First-principles data

Hf2Nb2In (space group I4/mmm, #139) by DFT (PBEsol) -> unit cell volume (10 atoms) 196.9 Å³